First-principles data

Task: estimate the r²SCAN result for NaBiSn2S4 (Fmm2).
Answer: ΔHf -0.63 eV/atom

Experiment gives Cr3Si (Pm-3n) a formation enthalpy of -30 kcal/mol (298 K).
Task: estimate the vdW-DF3-opt2 result for Cr3Si (Pm-3n).
Answer: ΔHf -0.34 eV/atom

Q: What does r2SCAN+rVV10 give for triclinic C15H11BrO3S (P-1, #2)?
A: The ΔHf is -0.12 eV/atom.

Task: estimate the r2SCAN+rVV10 result for monoclinic Ag2Cl6S (C2/m, #12) (remark: doubtful: it includes the strain energy of another functional's geometry).
Answer: ΔHf -0.42 eV/atom

Task: estimate the r²SCAN result for monoclinic CrHgO6Po (C2/c, #15).
Answer: ΔHf -1.09 eV/atom

Q: What does r²SCAN give for monoclinic SSb2W (C2/m, #12)?
A: The ΔHf is -0.29 eV/atom.

Task: estimate the HSE06 result for ScSbSe3 (Pnma).
Answer: ΔHf -1.11 eV/atom

Task: estimate the r²SCAN result for monoclinic Mg-Cr-Au compound Mg2CrAu (P2_1/m, #11).
Answer: ΔHf -0.33 eV/atom

Q: What does r²SCAN give for Zr3Fe8Ga (R3m)?
A: The ΔHf is -0.17 eV/atom.

Task: estimate the PBEsol result for rhombohedral titanium bismuth ruthenium oxide (TiBi2RuO6) (R3, #146).
Answer: ΔHf -1.61 eV/atom

Q: What does r²SCAN give for rhombohedral cesium bismuth oxide (CsBiO3) (R-3, #148)?
A: The ΔHf is -1.24 eV/atom.

Q: What does PBEsol give for hexagonal lanthanum niobium silicide (LaNbSi3) (P6_3/mmc, #194)?
A: The ΔHf is -0.70 eV/atom.

Q: What does vdW-DF-C09 give for orthorhombic Zr-Nb-Mo compound ZrNbMo (Imma, #74) (remark: doubtful: it includes the strain energy of another functional's geometry)?
A: The ΔHf is -0.06 eV/atom.

Q: What does r2SCAN+U give for Sr2YCu2FeO7 (Ima2)?
A: The ΔHf is -2.34 eV/atom.

Q: What does r²SCAN give for hexagonal rubidium molybdenum selenide (RbMo3Se3) (P6_3/m, #176)?
A: The ΔHf is -0.85 eV/atom.

Q: What does BEEF-vdW give for LaOs2 (P63/mmc)?
A: The ΔHf is -0.07 eV/atom.

Q: What does r²SCAN give for tetragonal Pr-Co-In compound PrCoIn5 (P4/mmm, #123)?
A: The ΔHf is -0.33 eV/atom.

Task: estimate the r²SCAN result for Ag8TeSe2 (Cm).
Answer: ΔHf -0.04 eV/atom

Task: estimate the PBEsol result for cubic molybdenum manganese iridium germanide (MoMnIrGe) (F-43m, #216) (remark: doubtful).
Answer: ΔHf -0.18 eV/atom

Task: estimate the SCAN result for BaRh2Ir2Si4 (C2/m).
Answer: ΔHf -0.88 eV/atom

Q: What does r²SCAN give for tetragonal Mn-Pt-Zn compound MnPt15Zn4 (P4/mmm, #123)?
A: The ΔHf is -0.40 eV/atom.

Q: What does r²SCAN give for TiCu3 (P4/mmm)?
A: The ΔHf is -0.01 eV/atom.

Q: What does r²SCAN give for orthorhombic Fe-Rh-Ir compound Fe4Rh3Ir (Pmmm, #47)?
A: The ΔHf is -0.22 eV/atom.

Q: What does r²SCAN give for Lu6WO12 (R-3)?
A: The ΔHf is -3.60 eV/atom.

Q: What does SevenNet-0 (machine-learned potential) give for cubic Hf-Au-Cu-In compound HfAuCuIn (F-43m, #216)?
A: The ΔHf is -0.29 eV/atom.

Task: estimate the mBEEF result for orthorhombic Ag-In compound Ag2In (Cmcm, #63) (remark: doubtful: it includes the strain energy of another functional's geometry).
Answer: ΔHf -0.07 eV/atom

Q: What does r²SCAN give for monoclinic zirconium tantalum carbide (Zr5TaC6) (C2/m, #12)?
A: The ΔHf is -0.98 eV/atom.

Task: estimate the r²SCAN result for rhombohedral ordered ZnS0.2Se0.6Te0.2 (R3m, #160).
Answer: ΔHf -0.79 eV/atom

Q: What does r²SCAN give for tetragonal Ni-Pd-Pt-Al compound NiPdPtAl (I-4m2, #119)?
A: The ΔHf is -0.61 eV/atom.

Q: What does r²SCAN give for tetragonal cerium palladium silicide (CePd2Si2) (I4/mmm, #139)?
A: The ΔHf is -0.94 eV/atom.

Task: estimate the r²SCAN result for cubic palladium tin telluride (PdSnTe) (P2_13, #198).
Answer: ΔHf -0.42 eV/atom

Task: estimate the r2SCAN+rVV10 result for BiAlS3 (Ama2).
Answer: ΔHf -0.81 eV/atom